Computed values

Formula; Space group; System; Theory; Remark; Result; experimental value
monoclinic Ba2Mn(HPO4)2(H2PO4)2; P21/c, No. 14; -; DFT-HSE06; -; max abs(m) in Mn atomic spheres 4.29 μ_B; -
monoclinic Ge7Si; Cm, No. 8; under +4.5% shear between [100] and [010]; Tersoff (force field); without LO-TO splitting; ω_max(Γ) 425 1/cm; -
Cu6InO8; Fm-3m; -; DFT-r2SCAN; -; bulk modulus B0 150 GPa; -
interface of β-(Al0.25Ga0.75)2O3 with β-(Al0.625Ga0.375)2O3 (substrate: β-AlGaO3(010)); -; -; a dielectric-dependent hybrid+SOC; this method failed a lab check: barrier for holes; valence band offset Ev(β-(Al0.25Ga0.75)2O3) − Ev(β-(Al0.625Ga0.375)2O3) 0.141 eV; -
hexagonal beryllium oxide (BeO); P63/m, No. 176; -; DFT-PBEsol; doubtful: two programs disagree under PBEsol; "orientation-averaged linear thermal expansion coefficient αL(300 K) 3.670 10⁻⁶/K; thermodynamic Grüneisen parameter γth at 300 K 0.696"; BeO (P63mc): linear thermal expansion coefficient = 7.6 10⁻⁶/K (ceramic, 298 to 423 K), Grüneisen parameter = 1.19 (298 K)
SrRhPdP2; I-4m2; -; DFT-r2SCAN; -; "C11 173 GPa; C12 81.5 GPa; C13 89.4 GPa; C33 208 GPa; C44 70.4 GPa; C66 6.6 GPa"; -
monoclinic GeTaO3; C2, No. 5; -; DFT-r2SCAN; -; mean interatomic distance between germanium and its 2 nearest neighbouring atoms 2.127 angstrom; -
Sc2MgAl; P4/mmm; -; DFT-r2SCAN; -; atomic volume 20.9 Å3/atom; -
monoclinic rubidium calcium bromide (Rb2CaBr4); C2/m, No. 12; (001) surface, d_slab = 8.1 Å; DFT-r2SCAN; -; surface EA 1.05 eV; -
KScGeSe3; P21/m; -; DFT-HSE06; -; "calculated smallest direct gap 1.60 eV; calculated band-gap energy (incl. SOC) 1.52 eV"; -
α-Al2O3; R-3c; Ca on Al's site next to Mg on Al's site; DFT-HSE06; the host may rearrange around Ca_Al–Mg_Al(+1); pairing energy for Ca_Al (q = +1) + Mg_Al (q = 0) -> (Ca_Al-Mg_Al) (q = +1) (energy released on pairing) 0.90 eV; -
monolayer MoO3 stacked on monolayer MoSi2N4; -; -; r2SCAN+rVV10; unreliable, as it has next to no gap; E_bind 15.59 meV Å⁻²; -
rhombohedral tantalum niobium tungsten carbide (Ta2NbWC3); R3m, No. 160; (11-20) surface, d_slab = 6.2 Å; DFT-r2SCAN; -; "average distance from each atom to its closest neighbor 2.066 angstrom; slab thickness between the outermost nuclei 4.758 angstrom; min. internuclear distance 1.977 angstrom"; -
rhombohedral TaSeS; R3m, No. 160; -; r2SCAN+rVV10; -; total magnetic moment per atom 0.24 Bohr magnetons per atom; -
CoSi2(110) [Fm-3m]/RbSmO2(10-14) [R-3m], coincidence cell 3; -; -; r2SCAN+rVV10 with HSE06 band edges; "this method failed a lab check: a barrier's change between two metals on one substrate; 4f levels left out"; "barrier height ΦBn 2.56 eV; barrier height ΦBp 2.32 eV"; -
BeTe(110) [F-43m] on a CuGaSe2(110) [I-42d] substrate; -; -; r2SCAN+rVV10; this method missed its lab check; conduction band offset Ec(BeTe) − Ec(CuGaSe2) 1.40 eV; -
monoclinic rubidium bismuth magnesium telluride (RbBiMgTe3); P21/m, No. 11; -; r2SCAN+SOC; -; "valence-band spin splitting Δv 0.00 meV; valence-band linear Rashba/Dresselhaus spin-splitting coefficient 0.00 eV Å; spin splitting of the conduction band 0.00 meV; coefficient α of the linear-in-k spin splitting in the conduction band 0.00 eV Å"; -
ScMgGa3; Cmcm; -; DFT-r2SCAN; -; "Sc 3d projected DOS at the Fermi level (states/eV per Sc atom) 0.52; Ga 4s projected DOS at the Fermi level (states/eV per Ga atom) 0.024; Ga 4p projected DOS at the Fermi level (states/eV per Ga atom) 0.19"; -
orthorhombic MgCdTeSe; I212121, No. 24; hole-type charge carriers; r2SCAN+SOC; -; "peak relaxation-time-normalized power factor at 300 K 11 ×10¹⁰ W/(m K² s); peak relaxation-time-normalized power factor at 600 K 34 ×10¹⁰ W/(m K² s); peak relaxation-time-normalized power factor at 900 K 52 ×10¹⁰ W/(m K² s)"; -
hexagonal CaNi2Cu3 intermetallic; P6/mmm, No. 191; -; DFT-r2SCAN; -; "free-carrier plasma frequency 4.56 eV; rms Fermi velocity ⟨v_F²⟩^(1/2) 5.00 ×10⁵ m/s; ρ·λ 12.6 ×10⁻¹⁶ Ω m²; minimum plasma frequency 4.53 eV; Drude plasma energy (maximum over directions) 4.57 eV; product of resistivity and electron mean free path along the most favourable axis 12.4 ×10⁻¹⁶ Ω m²"; -
tetragonal copper magnesium oxide (Cu2MgO4); I41/a, No. 88; Mg_i center, at the chemical potentials of the host's decomposition phases; r2SCAN with HSE06 band edges; further charges may be stable; ΔHf (EF = E_VBM + Eg/2) 2.85 eV; -
rhombohedral potassium yttrium uranium telluride (K4Y3UTe8); R-3m, No. 166; -; r2SCAN+rVV10; -; electron effective mass 0.51 m_0; -
V3GaN; Cmcm; -; DFT-r2SCAN; -; "electric field gradient Vzz at Ga 6.77 ×10²¹ V/m²; asymmetry parameter of the electric field gradient at Ga 0.37; magnitude of the Ga quadrupole coupling constant 28.0 MHz; highest Ga NQR frequency 14.3 MHz; electric field gradient Vzz at N -0.86 ×10²¹ V/m²; asymmetry parameter of the electric field gradient at N 0.60"; -
orthorhombic Ba3CaSn2 intermetallic; Ibam, No. 72; -; DFT-r2SCAN; -; "r.m.s. amplitude of vibration of tin parallel to the a axis at 298 K 0.136 angstrom; rms vibrational amplitude of Sn in the b direction at 298 K 0.120 angstrom; u_rms of Sn along c at 298 K 0.130 angstrom"; -
monoclinic nickel tungsten oxide (NiWO4); C2/m, No. 12; -; r2SCAN+U; -; "K/G 2.63; longitudinal elastic wave velocity (vl) 5.67 km s⁻¹; sound velocity vT (shear mode) 2.85 km s⁻¹; average acoustic velocity 3.20 km s⁻¹; Debye temperature 411 K; lower limit of lattice thermal conductivity 1.2 W/(m K)"; -
tetragonal cesium potassium niobium oxide (CsK2NbO4); I-42m, No. 121; -; DFT-r2SCAN; -; "mh* (ab plane) 8.5 m_0; effective mass of holes in the c direction 26 m_0"; -
tetragonal Na2BaLa2Ti4O13; I4/mmm, No. 139; -; DFT-r2SCAN; -; "rigidity modulus 71 GPa; Young's modulus 182 GPa"; -
tetragonal Zr3FeRu2 intermetallic; P4/mmm, No. 123; -; DFT-r2SCAN; -; "C11 329 GPa; C12 93.5 GPa; C13 91.4 GPa; C33 324 GPa; C44 59.4 GPa; C66 61.2 GPa"; -
triclinic copper nickel iridium oxide (CuNi2IrO6); P1, No. 1; -; r2SCAN+U; -; total magnetic moment per atom 0.20 Bohr magnetons per atom; -
triclinic CrO(SeO4); P-1, No. 2; -; r2SCAN and PBEsol+U; -; highest LO frequency of the IR-active modes 937 1/cm; -
crystalline Ta3HfN4–amorphous ZrO2 interface; -; -; r2SCAN with HSE06 band edges; "a learned potential made the glass; doubtful"; barrier height ΦBp 3.701 eV; -
lithiowodginite (LiTa3O8); -; (22-1) surface, outermost layer O, subsurface O, 2 O, O, O and LiTa3, from the bulk band edges; DFT-HSE06; -; surface ionization potential (IP) 8.78 eV; -